First-principles data

Within HSE06+D3(BJ), titanium-site vanadium in TiSe2O6 (R3, rhombohedral) (1 out of 4) (remark: doubtful) is found to have a calculated widest gap near the Fermi level of 2.750 eV.

Hf2Ru3Sn (P4/mmm, tetragonal) was studied in DFT (r2SCAN), where its formation energy equals -0.7 eV/atom.

CdZn4STe4 (I-4, tetragonal) was studied in DFT (PBEsol), where its lowest optical phonon at the zone centre (negative if imaginary) equals 55.67 cm⁻¹.

Within r2SCAN+rVV10, Sn3Te2Se(10-12) (P-3m1, trigonal) (Sn3Te2Se termination above Sn3Te2Se) is found to have a tensile surface stress averaged over directions of -0.2 N/m.

CrFe2Ru (P4/mmm) was studied in DFT (r2SCAN), where its field gradient Vzz (Cr) equals 1.56 ×10²¹ V/m², its field gradient's asymmetry (Cr) equals 0.00, its quadrupole coupling size (Cr) equals 5.66 MHz, its highest NQR line (Cr) equals 2.83 MHz, its field gradient Vzz (Fe) equals -3.33 ×10²¹ V/m² and its field gradient's asymmetry (Fe) equals 0.88.

Tm2BiO2 (I4/mmm, tetragonal) was studied in DFT (r2SCAN), where its formation energy equals -3.0 eV/atom.

Within DFT (r2SCAN), ScPt2 (Pnma, orthorhombic) is found to have a resistivity times mean free path along worst axis of 21.9 ×10⁻¹⁶ Ω m².

ScZrMnNi3 (R3m, rhombohedral) was studied in DFT (r2SCAN), where its bulk modulus equals 142 GPa.

Within r2SCAN with HSE06 band edges, the point defect O_i in SrTeO4 (Pbcn, orthorhombic) (in the growth environment that most promotes this defect) (remark: further charges may be stable) is found to have a formation energy with Fermi level at valence band top (charge 0) of 2.71 eV, a formation energy with Fermi level at valence band top (charge -1) of 5.55 eV and a formation energy with Fermi level at valence band top (charge -2) of 8.74 eV.

ErMgAg (P-62m, hexagonal) was studied in DFT (r2SCAN), where its formation energy equals -0.3 eV/atom.

Al0.79Hf0.16Ta0.05O1.63 glass was studied in r2SCAN+rVV10 (remark: a learned potential made the glass), where its mean Born charge (Al) equals 2.88 e, its mean Born charge (Hf) equals 4.62 e, its mean Born charge (O) equals -2.00 e and its mean Born charge (Ta) equals 5.17 e.

Within r2SCAN+rVV10, Ca6IrTe2 (P-62m) is found to have an interband ε2 (3 eV) of 6.4 and an interband ε2 (5 eV) of 7.7.

Within DFT (r2SCAN), La2Ni2Ge (C2/c) is found to have an interband ε2 (0.5 eV) of 55, an interband ε2 (0.75 eV) of 49, an interband ε2 (1 eV) of 39, an interband ε2 (1.25 eV) of 32, an interband ε2 (1.5 eV) of 28 and an interband ε2 (2 eV) of 23.

NbNi4Zn (F-43m, cubic) was studied in DFT (r2SCAN), where its wavelength (dip in reflectance) equals 600 nm and its reflectance (dip in reflectance) equals 52 %.

AuInGa (F-43m, cubic) was studied in DFT (r2SCAN), where its states at the Fermi level equals 0.30 per eV per atom.

CoNi3(001) (Pmmm, orthorhombic) (a half layer of Ni termination above Ni and Co) was studied in DFT (r2SCAN), where its work function equals 4.5 eV.